DFT results

Compound, Symmetry, System, Method, Result, experimental value
orthorhombic Na2PdSe2, No. 71, -, r2SCAN+rVV10, density ρ 4.72 g/cm^3; E_compound − E_competing phases 13 meV atom⁻¹; atomization energy per atom 3.34 eV per atom, -
monoclinic NaMn2AsTe, No. 11, -, r2SCAN+rVV10, density ρ 4.65 g/cm^3; E_compound − E_competing phases 31 meV atom⁻¹; atomization energy per atom 3.36 eV per atom, -
rhombohedral La3Ac3Sb2Se6, No. 146, -, r2SCAN+rVV10, density ρ 7.29 g/cm^3; E_compound − E_competing phases 18 meV atom⁻¹; atomization energy per atom 5.40 eV per atom, -
monoclinic YScSnI2, No. 10, -, r2SCAN, density ρ 4.87 g/cm^3; E_compound − E_competing phases 50 meV atom⁻¹; atomization energy per atom 3.98 eV per atom, -
cubic Sc3Ni9In4, No. 221, -, r2SCAN, density ρ 8.05 g/cm^3; E_compound − E_competing phases 74 meV atom⁻¹; atomization energy per atom 4.31 eV per atom; total DOS at the Fermi energy 0.63 per eV per atom, -
Gd3B2N3, Cmmm, -, r2SCAN, density ρ 8.52 g/cm^3; E_compound − E_competing phases 8 meV atom⁻¹; atomization energy per atom 6.30 eV per atom; total DOS at the Fermi energy 0.18 per eV per atom, -
NaFe4Sb12 skutterudite, -, -, PBE, density ρ 7.26 g/cm^3; E_compound − E_competing phases -19 meV atom⁻¹; atomization energy per atom 3.19 eV per atom; total DOS at the Fermi energy 0.78 per eV per atom, -
NiCoFe4O8, R3m, -, r2SCAN+U, density ρ 5.25 g/cm^3; E_compound − E_competing phases 13 meV atom⁻¹, -
hexagonal YNiP, No. 194, -, r2SCAN, density ρ 5.88 g/cm^3; E_compound − E_competing phases -54 meV atom⁻¹; atomization energy per atom 5.39 eV per atom; total DOS at the Fermi energy 0.53 per eV per atom, -
monoclinic NaCo2O4, No. 12, -, r2SCAN, density ρ 4.62 g/cm^3; E_compound − E_competing phases 19 meV atom⁻¹; atomization energy per atom 4.57 eV per atom; total DOS at the Fermi energy 0.27 per eV per atom, -
hexagonal ordered Hg1.5Zn0.5TeCl2, No. 186, -, r2SCAN+rVV10, density ρ 5.54 g/cm^3; E_compound − E_competing phases 28 meV atom⁻¹; atomization energy per atom 2.20 eV per atom, -
rhombohedral Na4Hg3Sn, No. 166, -, r2SCAN, density ρ 7.13 g/cm^3; E_compound − E_competing phases 18 meV atom⁻¹; atomization energy per atom 1.38 eV per atom; total DOS at the Fermi energy 0.28 per eV per atom, -
rhombohedral TiMoCN, No. 160, -, r2SCAN, density ρ 7.05 g/cm^3; E_compound − E_competing phases 219 meV atom⁻¹; atomization energy per atom 6.51 eV per atom; total DOS at the Fermi energy 0.37 per eV per atom, -
monoclinic Cs2NiO3, No. 15, -, r2SCAN+U, density ρ 5.41 g/cm^3, -
AuPdIn, F-43m, -, PBEsol, density ρ 11.38 g/cm^3; nearest-neighbor distance averaged over all atoms 2.706 Å; unit-cell parameter a 6.249 Å; average Pd-site bond length (4 nearest neighbors) 2.706 Å, -
rhombohedral NiMo2O7, No. 148, -, r2SCAN+U, density ρ 3.34 g/cm^3, -
TbScW2C3, Cm, -, r2SCAN, density ρ 10.29 g/cm^3; E_compound − E_competing phases 29 meV atom⁻¹; total DOS at the Fermi energy 0.23 per eV per atom, -
rhombohedral CaLuCuTe3, No. 160, -, r2SCAN, density ρ 6.31 g/cm^3; E_compound − E_competing phases 35 meV atom⁻¹; atomization energy per atom 4.12 eV per atom, -
rhombohedral Lu2Ni6Zn11, No. 166, no spin, r2SCAN, density ρ 9.00 g/cm^3; atomization energy per atom 3.04 eV per atom; total DOS at the Fermi energy 0.521 per eV per atom, -
tetragonal Sr4Ti5P2O9, No. 127, no spin, r2SCAN, density ρ 4.82 g/cm^3; atomization energy per atom 6.05 eV per atom; total DOS at the Fermi energy 0.316 per eV per atom, -
cubic Rb2BeTiO4, No. 216, -, r2SCAN, density ρ 3.89 g/cm^3; atomization energy per atom 5.33 eV per atom, -
honeycomb-ordered Na3Ni2SbO6, -, -, r2SCAN, density ρ 5.19 g/cm^3; E_compound − E_competing phases -45 meV atom⁻¹; atomization energy per atom 4.33 eV per atom, -
Tc2Be3B, P63/mmc, -, r2SCAN, density ρ 7.03 g/cm^3; atomization energy per atom 5.35 eV per atom; total DOS at the Fermi energy 0.35 per eV per atom, -
rhombohedral Ag4Sn3Se5, No. 160, -, PBE, density ρ 6.47 g/cm^3; E_compound − E_competing phases 47 meV atom⁻¹; atomization energy per atom 2.95 eV per atom, -
orthorhombic manganese ditelluride (MnTe2), No. 58, -, r2SCAN+rVV10, density ρ 6.20 g/cm^3; E_compound − E_competing phases 35 meV atom⁻¹; atomization energy per atom 3.20 eV per atom; total DOS at the Fermi energy 0.22 per eV per atom, MnTe2 (Pa-3): density = 6.15 g/cm³ (from lattice constant)
trigonal Rb3Fe2Cl9, No. 164, -, r2SCAN+U+rVV10, density ρ 3.21 g/cm^3; E_compound − E_competing phases -28 meV atom⁻¹, -
Mg3Hg4Sn, P4/mmm, -, r2SCAN, density ρ 9.43 g/cm^3; atomization energy per atom 1.40 eV per atom; total DOS at the Fermi energy 0.342 per eV per atom, -
Cs2Se, Pnma, -, r2SCAN+rVV10, density ρ 4.46 g/cm^3; E_compound − E_competing phases -177 meV atom⁻¹; atomization energy per atom 2.74 eV per atom, "Cs2Se (phase not stated): density = 4.39 g/cm³ (pycnometric), cohesive energy = 2.85 eV per atom (heats of formation)"
tetragonal Fe2CoGa, No. 123, -, r2SCAN, density ρ 8.30 g/cm^3; atomization energy per atom 4.36 eV per atom; total DOS at the Fermi energy 0.433 per eV per atom, -
tetragonal Zr3Ir, No. 121, -, r2SCAN, density ρ 9.30 g/cm^3; atomization energy per atom 6.62 eV per atom; total DOS at the Fermi energy 1.00 per eV per atom, -
trigonal BaCa2P2, No. 164, -, r2SCAN, density ρ 3.00 g/cm^3; E_compound − E_competing phases -39 meV atom⁻¹; atomization energy per atom 3.95 eV per atom, -
trigonal BaMg2P2, No. 164, -, r2SCAN+rVV10, density ρ 3.31 g/cm^3; E_compound − E_competing phases -120 meV atom⁻¹; atomization energy per atom 3.72 eV per atom, -